First-principles data

r2SCAN meta-GGA gives MoTi2 (I4/mmm, No. 139) a field gradient Vzz (Ti) of -0.31 ×10²¹ V/m², a field gradient's asymmetry (Ti) of 0.00, a quadrupole coupling size (Ti) of 1.88 MHz, a highest NQR line (Ti) of 0.403 MHz, a field gradient Vzz (Mo) of 4.26 ×10²¹ V/m² and a field gradient's asymmetry (Mo) of 0.00.
r2SCAN meta-GGA predicts that Mg3ScY (P-1, No. 2) has a field gradient Vzz (Y) of -2.54 ×10²¹ V/m², a field gradient's asymmetry (Y) of 0.57, a field gradient Vzz (Sc) of -0.51 ×10²¹ V/m², a field gradient's asymmetry (Sc) of 0.68, a quadrupole coupling size (Sc) of 2.73 MHz and a highest NQR line (Sc) of 0.556 MHz.
r2SCAN meta-GGA gives K2IF7 (C2/c) a field gradient Vzz (K) of 1.25 ×10²¹ V/m², a field gradient's asymmetry (K) of 0.81, a quadrupole coupling size (K) of 1.82 MHz, a highest NQR line (K) of 1.00 MHz, a field gradient Vzz (I) of -6.22 ×10²¹ V/m² and a field gradient's asymmetry (I) of 0.71.
r2SCAN meta-GGA predicts that Sc8C3OS3 (R-3m, No. 166) has a field gradient Vzz (C) of -0.31 ×10²¹ V/m², a field gradient's asymmetry (C) of 0.95, a field gradient Vzz (O) of -0.43 ×10²¹ V/m², a field gradient's asymmetry (O) of 0.00, a quadrupole coupling size (O) of 0.269 MHz and a highest NQR line (O) of 0.081 MHz.
r²SCAN+U predicts that K2NaNpO4 (P2/m) has a field gradient Vzz (Na) of -1.27 ×10²¹ V/m², a field gradient's asymmetry (Na) of 0.60, a quadrupole coupling size (Na) of 3.19 MHz and a highest NQR line (Na) of 1.69 MHz.
r2SCAN meta-GGA gives PtCuZn4 (C2/m) a field gradient Vzz (Cu) of -3.59 ×10²¹ V/m², a field gradient's asymmetry (Cu) of 0.11, a quadrupole coupling size (Cu) of 19.1 MHz and a highest NQR line (Cu) of 9.58 MHz.
r²SCAN+rVV10 predicts that Rb5As2I2 (Cmce, No. 64) has a field gradient Vzz (As) of 18.4 ×10²¹ V/m², a field gradient's asymmetry (As) of 1, a quadrupole coupling size (As) of 138 MHz, a highest NQR line (As) of 79.8 MHz, a field gradient Vzz (I) of 4.37 ×10²¹ V/m² and a field gradient's asymmetry (I) of 0.26.
r2SCAN meta-GGA gives Ti2VSbN (Cmcm) a field gradient Vzz (N) of -0.39 ×10²¹ V/m², a field gradient's asymmetry (N) of 0.71, a quadrupole coupling size (N) of 0.191 MHz and a highest NQR line (N) of 0.177 MHz.
r²SCAN+U predicts that FeGeF4 (Pmn2_1, No. 31) has a field gradient Vzz (Fe) of 12.7 ×10²¹ V/m², a field gradient's asymmetry (Fe) of 0.07, a field gradient Vzz (Ge) of -12.6 ×10²¹ V/m², a field gradient's asymmetry (Ge) of 0.42, a quadrupole coupling size (Ge) of 59.9 MHz and a highest NQR line (Ge) of 9.84 MHz.
r²SCAN+rVV10 predicts that RuBr3 (P63/mcm) has a field gradient Vzz (Ru) of 8.97 ×10²¹ V/m², a field gradient's asymmetry (Ru) of 0.00, a quadrupole coupling size (Ru) of 99.8 MHz, a highest NQR line (Ru) of 29.9 MHz, a field gradient Vzz (Br) of -37.9 ×10²¹ V/m² and a field gradient's asymmetry (Br) of 0.29.
r²SCAN+rVV10 predicts that (H3O)Sc(H5O2)F5·2H2O (Pc, No. 7) has a field gradient Vzz (Sc) of 1.47 ×10²¹ V/m², a field gradient's asymmetry (Sc) of 0.84, a quadrupole coupling size (Sc) of 7.84 MHz and a highest NQR line (Sc) of 1.55 MHz.
r2SCAN meta-GGA predicts that Cu2AcKH6 (C2/c, No. 15) has a field gradient Vzz (K) of 0.91 ×10²¹ V/m², a field gradient's asymmetry (K) of 0.25, a quadrupole coupling size (K) of 1.32 MHz, a highest NQR line (K) of 0.667 MHz, a field gradient Vzz (Ac) of -26.7 ×10²¹ V/m² and a field gradient's asymmetry (Ac) of 0.30.